First-principles data

With r2SCAN+rVV10 with independent particles and HSE06's gap, we obtain for GaSiBr<sub>3</sub> (space group P2<sub>1</sub>/m, no. 11) (gap: HSE06, wavelength: 589, thickness: 500) a high-frequency dielectric constant ε<sub>∞</sub> in the independent-particle approximation of 4.43. Calculations on Tl<sub>3</sub>AsS<sub>3</sub> (space group R3m, no. 160) with HSE06 yield a calculated minimum vertical gap between the valence and conduction bands of 1.50 eV. Calculations on ordered In<sub>0.5</sub>Ga<sub>0.5</sub>N (space group R-3m, no. 166) with PBEsol yield a G<sub>Hill</sub> of 91.82 GPa, an E<sub>VRH</sub> of 238.8 GPa, an elastic stiffness coefficient c<sub>11</sub> of 327.0 GPa, an elastic stiffness coefficient c<sub>12</sub> of 169.2 GPa and an elastic stiffness coefficient c<sub>13</sub> of 96.69 GPa. Calculations on PdNaH<sub>2</sub> (space group P4/mmm, no. 123) with PBEsol yield an E<sub>f</sub> of -0.29 eV/atom. With rev-vdW-DF2, we obtain for ThOCl<sub>2</sub> (space group P6<sub>3</sub>/mmc, no. 194) a ρ<sub>calc</sub> of 5.83 g/cm³ and an energy relative to competing phases of 31 meV atom⁻¹. Calculations on MnSr<sub>3</sub>N<sub>3</sub> (space group P6<sub>3</sub>/m, no. 176) (double counting: fixed, kelvin: 600) with PBEsol+DMFT at 600 K with a fixed double counting yield a share of the density of states projected onto magnetic ions at the poorer gap edge in dynamical mean-field theory (0 if there is no gap or a wide band sets it) of 0.0 %. With r²SCAN, we obtain for Ni2AlSi3 (space group Pn-3m) a ⟨σ<sub>abs</sub>⟩/V over the 700–1350 nm band for a small sphere in H₂O of 10.4 μm² per μm³ and a ⟨σ<sub>abs</sub>⟩/V over the 400–700 nm band for a small sphere in H₂O of 9.4 μm² per μm³. With r2SCAN+rVV10, from the elastic constants, we obtain for Bi<sub>2</sub>Au<sub>2</sub>AgK<sub>3</sub> (space group C2/m, no. 12) a v<sub>L</sub> (polycrystal) of 2.36 km/s, a S-wave velocity V<sub>S</sub> of the polycrystalline aggregate of 1.30 km/s and a Debye temperature (T<sub>D</sub>) derived from the elastic tensor of 136 K. With LDA, we obtain for Zn<sub>6</sub>Te<sub>4</sub>SSe (space group P-4m2, no. 115) a calculated E<sub>gap</sub> of 1.06 eV. Calculations on MnNi2Be2 (space group P4mm) with r²SCAN yield a ρ<sub>calc</sub> of 6.55 g/cm³, a cohesive energy of 4.37 eV/atom and a density of states at the Fermi energy of 0.45 per eV per atom. With LDA, we obtain for SnZnY (space group P6<sub>3</sub>/mmc, no. 194) (remark: doubtful: it includes the strain energy of another functional's geometry) an E<sub>f</sub> of -0.60 eV/atom. With r2SCAN+rVV10, we obtain for BeCs<sub>4</sub>P<sub>2</sub> (space group R-3m, no. 166) a mean atomic volume of 39.6 A^3/atom. Calculations on TaCsB<sub>6</sub>O<sub>12</sub> (space group R-3, no. 148) with r2SCAN+rVV10 yield a ρ<sub>calc</sub> of 3.90 g/cm³ and a cohesive energy of 6.75 eV/atom. Calculations on Zn<sub>2</sub>Cd<sub>2</sub>S<sub>3</sub>Se (space group P3m1, no. 156) with PBEsol yield a lowest Γ-point phonon frequency excluding acoustic modes (imaginary reported as negative) of 20.70 1/cm. With HSE06, we obtain for OsSbSe (space group P21/c) a calculated E<sub>gap</sub> of 1.79 eV. Calculations on CuRh (space group P3m1, no. 156) (lattice parameters set to AlCu values) with r²SCAN yield a resistivity–mean free path product in the basal plane of 6.403 10⁻¹⁶ Ω m² and a ρλ product along [001] of 9.464 10⁻¹⁶ Ω m².